First-principles data

Compound; System; Theory; Remark; Migration barrier (in all three dimensions) [eV]
AsB; migration of the molybdenum interstitial, zinc-blende, q = +1, unpaired electrons: 1; RPA+ on r2SCAN's orbitals; "If the spin changes on the way, to 3 unpaired electrons, the barrier in r2SCAN could be as low as 3.10 eV; If the spin changes on the way, to 3 unpaired electrons, the barrier in HSE06 could be as low as 3.05 eV; r2SCAN's own value at that k-point differs by 0.35 eV from that with the cell's usual sampling, so the defect's levels disperse or its state differs; this method missed its lab check"; 3.53